With rigid-ion Morse (force field), we obtain for Zr3Sr2O8 (space group C2/m) a unit-cell volume of 413.5 Å³ and a number of atoms in the cell of 26. With PBEsol, we obtain for GaB5N3P3 (space group Cm) a unit cell volume of 233.5 Å³ and a number of formula units Z of 2. With PBE, we obtain for TiTaSi2 (space group Cmmm) a volume of the conventional unit cell (8 atoms) of 123.0 Å³. With PBEsol, we obtain for Rb2CuAuCl2Br4 (space group I4/mmm) a cell volume of 580.1 Å³ and a number of formula units Z of 2. Calculations on antiperovskite InLa3C with PBEsol yield a volume of the conventional unit cell (Z = 1) of 137.9 Å³. Calculations on MgBe25Te26 (space group P3) with r²SCAN yield a conventional cell volume (52 atoms) of 1197 Å³. Calculations on orthorhombic TaBiO4 with AM05 yield a unit-cell volume of 333.6 Å³ and a number of atoms in the cell of 24. With HSE06, we obtain for ThCu2As2 (space group P-3m1) a volume of the unit cell of 99.90 Å³ and a number of atoms in the cell of 5. With r2SCAN+D3(BJ), we obtain for W2SSe3 (space group C2/m) a unit-cell volume of 478.6 Å³ and a number of formula units Z of 4. With r2SCAN+U, we obtain for Pb2MnUO6 (space group C2/m) a unit cell volume of 293.6 Å³, a number of formula units Z of 2 and a volume per atom of 14.68 Å³. With r²SCAN, we obtain for SnMg3SrN4 (space group I41/a) a cell volume V of 2028 Å³ and a number of formula units Z of 16. Calculations on TaIr3 (space group P63/mmc) with r²SCAN yield a conventional cell volume (Z = 2) of 118.4 Å³. Calculations on thortveitite-type In2Ge2O7 (space group C2/m) with PET-OMat-S+D3(BJ) (machine-learned potential) yield a cell volume of 291.8 Å³ and a number of formula units Z of 2. With r²SCAN, we obtain for half-Heusler LuPtBi (space group F-43m) a unit-cell volume of 291.2 Å³, a number of atoms in the cell of 12 and a volume per atom of 24.27 Å³. With HSE06, we obtain for ScF3 (space group P63/mmc) a cell volume of 79.71 Å³ and a number of formula units Z of 2. Calculations on InN (space group F-43m) with r2SCANh yield a unit cell volume of 123.9 Å³, a number of formula units Z of 4 and a volume per atom of 15.48 Å³.